Calculated properties

With rVV10, we obtain for CrNiP in P6̄2m, hexagonal a unit-cell volume of 106.9 Å³, a number of formula units Z of 3 and a volume per atom of 11.88 Å³.

With r2SCAN+rVV10, we obtain for Ta₂Ti₃Mn in R3̄m, rhombohedral a volume of the unit cell (hexagonal axes) of 285.0 Å³ and a number of formula units Z of 3.

Calculations on Zr₃RhPd₂Al₃ in P6̄2m, hexagonal with PET-MAD-S 1.6 (machine-learned potential) (remark: doubtful: it relaxed to a cell whose proportions differ from the given one's by over 8%) yield a unit cell volume of 157.7 Å³, a number of atoms in the cell of 9 and a volume per atom of 17.52 Å³.

Calculations on BaCuSi in P213 with PBEsol yield a unit cell volume of 278.4 Å³ and a number of formula units Z of 4.

With PBEsol, we obtain for KF₂ in I4/mmm, tetragonal a conventional cell volume of 98.45 Å³, a number of atoms in the cell of 6 and a volume per atom of 16.41 Å³.

Calculations on RuRh in Pm3̄m, cubic with PBEsol yield a cell volume V of 27.66 Å³ and a number of formula units Z of 1.

Calculations on Zr₂RuZn₂ in I4/mmm, tetragonal with r2SCAN yield a unit-cell volume of 173.7 Å³, a number of formula units Z of 2 and a volume per atom of 17.37 Å³.

Calculations on RbLiI2 in Immm with PBEsol yield a cell volume of 613.7 Å³ and a number of atoms in the cell of 16.

Calculations on bcc Ba with PBE yield a unit cell volume (2 atoms) of 126.6 Å³ and a volume per atom of 63.30 Å³.

With r2SCAN+rVV10, we obtain for NaBa2CeS4 in P2/m a volume of the unit cell of 227.0 Å³ and a number of atoms in the cell of 8.

With r2SCAN, we obtain for LuHf₂Pt₃SnGeBi in C222₁, orthorhombic a unit-cell volume of 775.4 Å³ and a number of atoms in the cell of 36.

Calculations on KYSe2 in R-3m with PBEsol yield a unit cell volume (hexagonal axes, Z = 3) of 337.8 Å³ and a volume per atom of 28.15 Å³.

Calculations on LuMn₂C₂ in Fddd, orthorhombic with r2SCAN+rVV10 yield a volume of the unit cell (Z = 8) of 437.8 Å³.

Calculations on Ag₃BiS₃ in R3c, rhombohedral with r2SCAN+D4 yield a conventional cell volume (hexagonal axes) of 930.3 Å³, a number of formula units Z of 6 and a volume per atom of 22.15 Å³.

With r2SCAN, we obtain for CdSc₂₂TcSe₂₄S₂₄ in P1, triclinic a cell volume (72 atoms) of 1558 Å³ and a volume per atom of 21.64 Å³.

Calculations on Zr3Os in Cmcm with r2SCAN yield a unit cell volume (16 atoms) of 339.7 Å³.